{"compound": "Pt4S5Te3", "space_group": "P3m1, No. 156", "method": "r2SCAN+rVV10", "unit cell volume (12 atoms) [Å³]": 264.1}
{"compound": "Pb2ZnH6", "space_group": "I4/mmm, No. 139", "method": "r2SCAN", "unit cell volume (18 atoms) [Å³]": 207.8}
{"compound": "Sr2ZrNbO6", "space_group": "P4/mmm, No. 123", "method": "MACE-MPA-0 (machine-learned potential)", "unit cell volume (Z = 1) [Å³]": 141.9}
{"compound": "Sr2RuInO6", "space_group": "Fm-3m, No. 225", "method": "SevenNet-0 (machine-learned potential)", "remark": "not the ground state", "unit cell volume [Å³]": 546.9, "number of atoms in the cell": 40, "volume per atom [Å³]": 13.67}
{"compound": "KHg2GaSe4", "space_group": "I-4, No. 82", "method": "r2SCAN", "unit cell volume [Å³]": 488.6, "number of atoms in the cell": 16}
{"compound": "LuOCl", "space_group": "P4/nmm", "method": "optB86b-vdW", "unit cell volume (6 atoms) [Å³]": 95.64}
{"compound": "anticotunnite Mg2Ge", "method": "MACE-MPA-0 (machine-learned potential)", "unit cell volume (12 atoms) [Å³]": 241.8}
{"compound": "YHf2SbO8", "space_group": "P1, No. 1", "method": "PBEsol", "unit cell volume (Z = 1) [Å³]": 144.6}
{"compound": "HfPd2O6", "space_group": "P-31m, No. 162", "method": "r2SCAN", "unit cell volume [Å³]": 100.2, "number of formula units Z": 1}
{"compound": "Ag2Ga3Sn3", "space_group": "C222, No. 21", "method": "HSE06", "remark": "doubtful: it relaxed to a cell whose proportions differ from the given one's by over 8%", "unit cell volume [Å³]": 346.7, "number of atoms in the cell": 16}
{"compound": "Na2FeNiAs2", "space_group": "P-4m2, No. 115", "method": "r2SCAN", "unit cell volume [Å³]": 108.8, "number of atoms in the cell": 6}
{"compound": "white P", "space_group": "P-1, No. 2", "method": "HSE06+D3(BJ)", "unit cell volume (24 atoms) [Å³]": 559.9, "volume per atom [Å³]": 23.33}